potassium magnesium neptunium oxide (K<sub>4</sub>MgNp<sub>3</sub>O<sub>12</sub>) (Im-3m, cubic) by r2SCAN => formation energy -2.83 eV/atom
K-Mg-Pb compound K<sub>2</sub>Mg<sub>5</sub>Pb<sub>3</sub> (I4/mmm, tetragonal) by r2SCAN => formation energy -0.23 eV/atom
AuCrGeSe<sub>3</sub> (Cmcm, orthorhombic) by r2SCAN => formation energy -0.40 eV/atom
V5Ir (Cmmm) by SevenNet-l3i5 (machine-learned potential) => formation energy -0.23 eV/atom
potassium scandium sulfide (KScS<sub>2</sub>) (R-3m, rhombohedral) by r2SCAN => formation energy -2.06 eV/atom
B<sub>4</sub>MoNbReV (Cm, monoclinic), 1 + 1 superlattice by PET-OMAD-S (machine-learned potential) => formation energy -0.65 eV/atom
AuGeS<sub>3</sub>Sc (Cmcm, orthorhombic) by r2SCAN => formation energy -0.97 eV/atom
tungsten diboride (Pmmn, orthorhombic) by r2SCAN => formation energy -0.36 eV/atom
indium lutetium scandium oxide (In<sub>6</sub>LuScO<sub>2</sub>) (Fm-3m, cubic) by rMS-RPBEl => formation energy -0.27 eV/atom
hexagonal vanadium diboride by MACE-MPA-0 (a learned potential that was trained on PBE), at its own relaxed structure and not DFT's => formation energy -0.74 eV/atom [expt.: formation enthalpy -203.9 kJ/mol (hexagonal)]
YbCd6 (I23) by revPBE+D3 => formation energy -0.20 eV/atom
Zr-Co compound Zr<sub>6</sub>Co<sub>23</sub> (Fm-3m, cubic) by r2SCAN => formation energy -0.20 eV/atom